We ran r2SCAN+U on PdNiAg2O4 (P2/m, monoclinic) and found that its average self-force constant of Ag is 136 N/m, its average self-force constant of Ni is 218 N/m, its average self-force constant of Pd is 582 N/m and its average self-force constant of O is 223 N/m. When ThCuRbS3 (Cmcm, orthorhombic) is calculated with r2SCAN+rVV10, the average self-force constant of Rb is 32 N/m, the average self-force constant of Cu is 61 N/m, the average self-force constant of Th is 204 N/m and the average self-force constant of S is 109 N/m. We ran r2SCAN on InBa2O3Cl (P4/nmm, tetragonal) and found that its average self-force constant of Ba is 99 N/m, its average self-force constant of In is 274 N/m, its average self-force constant of O is 124 N/m and its average self-force constant of Cl is 49 N/m. When orthorhombic yttrium molybdate (Pbcn, orthorhombic) is calculated with r2SCAN, the average self-force constant of Y is 217 N/m, the average self-force constant of Mo is 1005 N/m and the average self-force constant of O is 260 N/m. When cubic rubidium nickel fluoride (Pm-3m, cubic) is calculated with r2SCAN+U, the average self-force constant of Rb is 66 N/m, the average self-force constant of Ni is 201 N/m and the average self-force constant of F is 92 N/m. When CdCu2GeTe3Se (Cm, monoclinic) is calculated with r2SCAN+rVV10, the average self-force constant of Cu is 69 N/m, the average self-force constant of Cd is 77 N/m, the average self-force constant of Ge is 159 N/m, the average self-force constant of Te is 126 N/m and the average self-force constant of Se is 125 N/m. When Ag2Na4AsP (Amm2, orthorhombic) is calculated with r2SCAN, the average self-force constant of Na is 28 N/m, the average self-force constant of Ag is 94 N/m, the average self-force constant of As is 96 N/m and the average self-force constant of P is 96 N/m. When W2CrTe2Se4 (Pc, monoclinic) is calculated with r2SCAN+rVV10, the average self-force constant of Cr is 148 N/m, the average self-force constant of W is 349 N/m, the average self-force constant of Te is 111 N/m and the average self-force constant of Se is 195 N/m. We ran r2SCAN on NiPS (P213, cubic) and found that its average self-force constant of Ni is 159 N/m, its average self-force constant of P is 179 N/m and its average self-force constant of S is 166 N/m. When MnNiMg6O8 (P4/mmm, tetragonal) is calculated with r2SCAN+U, the average self-force constant of Mg is 178 N/m, the average self-force constant of Ni is 187 N/m, the average self-force constant of Mn is 194 N/m and the average self-force constant of O is 184 N/m.